Calculated properties

We ran r2SCAN meta-GGA on the (130) surface of Ti3P (space group P42/n) and found that its WF is 3.4 eV.
We ran r2SCAN meta-GGA on BaYCo4P4 (space group P4/mmm) and found that its cobalt electric field gradient (V_zz) is -1.85 ×10²¹ V/m², its Co quadrupolar asymmetry parameter η_Q is 0.85, its magnitude of C_Q(Co) is 18.8 MHz and its highest-frequency Co NQR line is 3.72 MHz.
Measurements on Cu3Au (Pm-3m) find a C44 of 66.3 GPa (single crystal). When L12 Cu3Au (space group Pm-3m) is calculated with vdW-DF-cx, the C33 is 204 GPa, the C44 is 76.9 GPa and the C66 is 76.9 GPa.
When Cu substituting for Zn in chalcopyrite ZnGeP2 (space group I-42d) (1 in 10) is calculated with BEEF-vdW (remark: doubtful: it includes the strain energy of another functional's geometry), the substitutional energy is 1.0 eV.
When ZrPdCu (space group I4mm) is calculated with r2SCAN meta-GGA, the L* is 74, the a* value is 1, the yellowness (b*) is 7 and the chroma (C*_ab) is 7.
When a Ge_i center in Sr7GeN6 (space group Pbcn) is calculated with r2SCAN with HSE06 band edges, the transition level ε(+4/+2) measured from the VBM is 0.49 eV, the transition level ε(+4/+2) measured down from the CBM is 1.66 eV, the transition level ε(+2/+1) measured from the VBM is 1.32 eV, the transition level ε(+2/+1) measured down from the CBM is 0.84 eV, the transition level ε(−1/−2) measured from the VBM is 2.08 eV and the transition level ε(−1/−2) measured down from the CBM is 0.08 eV.
When Ba5Sn4 (space group C2/m) is calculated with r2SCAN meta-GGA, the bulk modulus K is 27 GPa.
We ran HSE06 hybrid DFT on CoRuAu2 (space group I-4m2) (on the lattice of RuRhAu2) and found that its lowest q = 0 optical phonon frequency ν_opt (minus sign if imaginary) is 103.2 1/cm.
We ran r2SCAN meta-GGA on KNa2GaO3 (space group Pnma) (T = 300 K) and found that its median phonon mean free path for heat conduction is 12 nm, its median group velocity v_g of the heat carriers is 2.9 km s⁻¹ and its median lifetime of heat-carrying phonons is 4.6 ps.
We ran r2SCAN+U on Ca3NiMnO6 (space group R-3c) and found that its rigidity modulus is 79.7 GPa, its tensile modulus is 199 GPa, its Poisson's ratio σ is 0.25, its mass per unit volume is 4.34 g/cm3, its incompressibility K is 133 GPa and its universal anisotropic index is 0.26.
We ran HSE06 hybrid DFT on KCoP3O9 (space group P-6c2) and found that its max. abs. magnetic moment per Co atom (within atomic spheres) is 2.68 μB.
We ran r2SCAN meta-GGA on MnNi2Al3 (space group P4/mmm) and found that its second-order elastic constant C11 is 197 GPa, its second-order elastic constant C12 is 91.9 GPa, its second-order elastic constant C13 is 110 GPa, its second-order elastic constant C33 is 163 GPa, its second-order elastic constant C44 is 130 GPa and its second-order elastic constant C66 is 119 GPa.
We ran r2SCAN+U on Cs2FeF5 (space group P4/mmm) and found that its cesium electric field gradient (V_zz) is 7.88 ×10²¹ V/m², its Cs quadrupolar asymmetry parameter η_Q is 0.57, its magnitude of C_Q(Cs) is 0.653 MHz, its highest-frequency Cs NQR line is 0.135 MHz, its iron electric field gradient (V_zz) is 7.36 ×10²¹ V/m² and its Fe quadrupolar asymmetry parameter η_Q is 0.00.
When CuCdCl4 (space group C2/c) is calculated with HSE06 hybrid DFT, the max. abs. magnetic moment per Cu atom (within atomic spheres) is 0.66 μB.
We ran HSE06 hybrid DFT on Ti3RuCN3 (space group P4mm) and found that its mean density of states in a window of roughly ±0.2 eV centred on E_F is 0.165 states/eV per atom.
When C17H13F4NO (space group P-1) is calculated with HSE06 hybrid DFT, the computed bandgap is 3.6 eV.
When an O_i center in Ba2Nb2O7 (space group Cmc2_1) (under the most favorable growth conditions for the defect) is calculated with r2SCAN with HSE06 band edges (remark: further charges may be stable), the defect formation enthalpy with the Fermi energy at midgap is 2.25 eV.
We ran r2SCAN with spin–orbit coupling on electrons in MgPdF6 (space group R-3) (remark: The electrons are so heavy that they may hop rather than move in bands, which the calculation assumes) and found that its highest power factor normalised by the relaxation time at 300 K is 15 ×10¹⁰ W/(m K² s), its highest power factor normalised by the relaxation time at 600 K is 14 ×10¹⁰ W/(m K² s) and its highest power factor normalised by the relaxation time at 900 K is 11 ×10¹⁰ W/(m K² s).
We ran r2SCAN meta-GGA on Cu3Se2F2 (space group P21/c) and found that its fractional change in magnetic moment per fractional change in volume is 0.72 and its incompressibility K is 27.7 GPa.
We ran r2SCAN meta-GGA on PrCuS2 (space group P21/c) (at 300 K) and found that its intragranular κ_lat along the a axis (grain size 100 nm) is 0.83 W/(m·K), its lattice contribution to the thermal conductivity along b within one grain of size 100 nm is 1.0 W/(m·K) and its c-axis lattice thermal conductivity of a single 100 nm grain is 0.93 W/(m·K).
We ran r2SCAN meta-GGA on YAl (space group Pm-3m) and found that its free-carrier plasma energy without interband screening is 3.77 eV, its lowest plasmon frequency is 13.70 eV, its interband threshold energy E_ib is 0.43 eV, its Q_LSP (−ε′/ε″) at 633 nm is 0.05, its solar absorptance of an opaque sample is 42 % and its visible light transmittance of a 10 nm film is 15 %.
We ran PET-OMat-S (machine-learned potential) on BaNi3 (space group R-3m) and found that its atomic volume is 20 Å^3/atom.
When Sr8Ca7CrO16 (space group Cm) is calculated with r2SCAN0 (remark: the magnetic order is undecided), the largest local moment is 3.31 μB, the magnetisation μ_0M is 0.10 T and the magnetic energy difference ΔE = E_other − E_FM (lowest-energy other order) is -1 meV per magnetic atom.
When ZrTaNbMoS8 (space group Cm) is calculated with MS0 (remark: doubtful: it includes the strain energy of another functional's geometry), the formation energy per atom is -1.0 eV atom⁻¹.